{"formula": "chlorine interstitial at the NiSi₀.₅Ge₀.₅(10-1)/Si₀.₅Ge₀.₅(111) interface", "case": "0.94×10¹⁴ per cm²", "xc": "r2SCAN", "remark": "the Fermi level reaches a band edge; an idealized interface; this method failed its lab check", "Δφ_Bn, doped minus clean interface [eV]": 0.11}
{"formula": "Se-doped WSi₂(110)/Si(111) interface (Se on Si site)", "case": "1.95×10¹⁴ per cm²", "xc": "HSE06", "remark": "a lone dopant may differ; an idealized interface; the same calculation in r2SCAN failed its lab check", "Δφ_Bn, doped minus clean interface [eV]": -0.06}
{"formula": "N-doped Ti₅Si₃(0001)/Si(111) interface (N on Si site)", "case": "1.95×10¹⁴ per cm²", "xc": "HSE06", "remark": "another sort of site lies lower; a lone dopant may differ; an idealized interface; the same calculation in r2SCAN failed its lab check", "Δφ_Bn, doped minus clean interface [eV]": -0.11}
{"formula": "interfacial Te occupying the As site at the Au(001)/GaAs(001) contact", "case": "1.56×10¹⁴ per cm²", "xc": "r2SCAN", "remark": "a lone dopant may differ; an idealized interface; this method failed its lab check on Si and Ge", "Δφ_Bn, doped minus clean interface [eV]": -0.31}
{"formula": "Sb substituting for Si at the C54-TiSi₂(010)/Si(001) interface", "case": "0.67×10¹⁴ per cm²", "xc": "r2SCAN", "remark": "an idealized interface; this method failed its lab check", "Δφ_Bn, doped minus clean interface [eV]": -0.04}
{"formula": "Mo substituting for Ni at the NiGe(001)/Ge(001) interface", "case": "1.03×10¹⁴ per cm²", "xc": "HSE06", "remark": "the Fermi level reaches a band edge; a coarse k-mesh; an idealized interface; the same calculation in r2SCAN failed its lab check", "Δφ_Bn, doped minus clean interface [eV]": -0.07}
{"formula": "TiN(001)//In₀.₅Ga₀.₅As(001) interface, Be on Ga/In site", "case": "0.72×10¹⁴ per cm²", "xc": "r2SCAN", "remark": "the Fermi level reaches a band edge; includes band bending; an idealized interface; this method failed its lab check on Si and Ge", "Δφ_Bn, doped minus clean interface [eV]": 0.57}
{"formula": "P-doped PtGe₂(100)/Ge(001) interface (P on Ge site)", "case": "1.55×10¹⁴ per cm²", "xc": "HSE06", "remark": "the Fermi level reaches a band edge; a coarse k-mesh; a lone dopant may differ; an idealized interface; the same calculation in r2SCAN failed its lab check", "Δφ_Bn, doped minus clean interface [eV]": -0.02}